Computed values

According to SevenNet-0 (machine-learned potential), ordered Sc0.5In0.5N [Cm] has a conventional cell volume of 294.2 Å³, a number of atoms in the cell of 24 and a volume per atom of 12.26 Å³.
According to DFT (PBEsol), Sc2Zr2Al3 [P6/mmm] has a volume of the unit cell of 136.5 Å³ and a number of formula units Z of 1.
According to r2SCAN+rVV10, C24H32N6O2S4 [P-1] has a unit cell volume of 676.6 Å³ and a number of formula units Z of 1.
At the PET-OMAD-S (machine-learned potential) level, PbSi2N4 [P2_1/m] shows a conventional cell volume (14 atoms) of 181.5 Å³ and a volume per atom of 12.97 Å³.
At the hybrid DFT (HSE06) level, Ti2PbO2 [I4/mmm] (remark: doubtful: the cell isn't fully relaxed) shows a conventional cell volume of 157.5 Å³ and a number of formula units Z of 2.
At the HSE06+D3 level, CuC4N3 [Ima2] shows a conventional cell volume of 471.0 Å³ and a number of formula units Z of 4.
According to DFT (r2SCAN), Bi4B6O15 [C2/c] has a unit-cell volume (100 atoms) of 1031 Å³.
According to rigid-ion Morse (force field), Zn2ZrGeO6 [R3] has a cell volume (hexagonal axes) of 313.6 Å³ and a number of formula units Z of 3.
At the DFT (r2SCAN) level, AuIn8Bi2 [C2/m] shows a cell volume (Z = 2) of 631.6 Å³.
According to rev-vdW-DF2, Th2SeS3 [Pmn21] has a unit cell volume of 274.7 Å³ and a number of formula units Z of 2.
According to HISS, HfRh2Ga [I4/mmm] has a volume of the unit cell (8 atoms) of 120.8 Å³.
At the r2SCAN+D4 level, R-phase BiFeO3 shows a unit-cell volume (hexagonal axes, Z = 6) of 369.6 Å³.
According to optPBE-vdW, Ca2SnO4 [I4/mmm] has a conventional cell volume (14 atoms) of 198.6 Å³ and a volume per atom of 14.19 Å³.
At the DFT (r2SCAN) level, RuPtNi2Ge2 [P4mm] shows a volume of the conventional unit cell (Z = 1) of 79.70 Å³.
At the DFT (r2SCAN) level, K3OsNb2O6(BO3)2 [Ima2] shows a volume of the unit cell of 1031 Å³ and a number of atoms in the cell of 80.
At the r2SCAN+rVV10 level, BaCdSbH [P4/nmm] shows a unit cell volume (Z = 2) of 199.9 Å³ and a volume per atom of 24.99 Å³.